Simulation summary

## Mo2GeN (P63/mmc)
SevenNet-l3i5 (machine-learned potential) results
unit cell volume: 105.0 Å³
number of atoms in the cell: 8

## Li$_{3}$Ru$_{2}$Y (P6/mmm)
r2SCAN results
unit cell volume: 98.03 Å³
number of formula units Z: 1

## FeKO$_{2}$ (Pnnm)
r2SCAN+U results
conventional cell volume: 1051 Å³
number of formula units Z: 12

## RbNiO2 (C2/m)
r2SCAN+U results
unit cell volume (Z = 2): 103.6 Å³

## Cr2AgTe4 (Fd-3m)
PBEsol results
cell volume V: 1434 Å³
number of formula units Z: 8
volume per atom: 25.61 Å³

## Ag$_{2}$AsK (I4/mmm)
r2SCAN results
volume of the conventional unit cell (Z = 4): 458.4 Å³

## Ba$_{3}$Ga$_{2}$Pd$_{2}$ (Immm)
r2SCAN results
conventional cell volume (Z = 2): 423.4 Å³

## Ga$_{2}$S$_{2}$Se$_{2}$Sr (Cccm)
HSE12 results
unit cell volume (28 atoms): 716.5 Å³
volume per atom: 25.59 Å³

## RuS (P6$_{3}$/mmc)
r2SCAN results
cell volume V: 57.48 Å³
number of atoms in the cell: 4
volume per atom: 14.37 Å³

## Al$_{2}$O$_{5}$Sn (Cmcm)
r2SCANh results
volume of the unit cell: 346.9 Å³
number of atoms in the cell: 32

## Ni$_{9}$O$_{10}$Zn (P$\bar{1}$)
r2SCAN+U results
unit cell volume (20 atoms): 184.2 Å³
volume per atom: 9.210 Å³

## AlCu (P4/nmm)
EAM (force field) results
volume of the conventional unit cell: 55.36 Å³
number of atoms in the cell: 4

## Co$_{2}$GeZn$_{2}$ (P$\bar{3}$m1)
SevenNet-0 (machine-learned potential) results
volume of the unit cell (Z = 1): 68.84 Å³

## PdPtI8 (Cmmm)
rev-vdW-DF2 results
unit cell volume (20 atoms): 669.4 Å³

## hcp Ba
MACE-MPA-0 (machine-learned potential) results
unit cell volume: 126.4 Å³
number of atoms in the cell: 2

## Cd$_{3}$OSi (Imma)
PBEsol results
cell volume V (20 atoms): 368.3 Å³

## InLiO$_{2}$ (I4$_{1}$/amd)
PBE results
unit cell volume: 180.9 Å³
number of atoms in the cell: 16

## SrCaNiF6 (P-31c)
r2SCAN+U results
unit cell volume (18 atoms): 275.4 Å³

## BiO$_{3}$Sr (R$\bar{3}$)
PBEsol results
unit cell volume (hexagonal axes, Z = 6): 467.8 Å³
volume per atom: 15.59 Å³

## BaMgO$_{7}$Se$_{2}$ (Ama2)
PBE results
conventional cell volume: 601.0 Å³
number of formula units Z: 4

## As$_{2}$BCs$_{3}$ (C2/c)
r2SCAN+rVV10 results
cell volume: 954.0 Å³
number of formula units Z: 4
volume per atom: 39.75 Å³

## Cr$_{3}$Mo$_{2}$V$_{4}$ (Cm)
PBEsol results
volume of the unit cell: 230.7 Å³
number of formula units Z: 2

## AlCuO$_{6}$Sn$_{2}$ (Pmm2)
PBEsol results
unit-cell volume: 116.1 Å³
number of atoms in the cell: 10

## Ag$_{3}$Se$_{4}$Te (Imma)
PBEsol results
volume of the conventional unit cell (Z = 4): 679.0 Å³
volume per atom: 21.22 Å³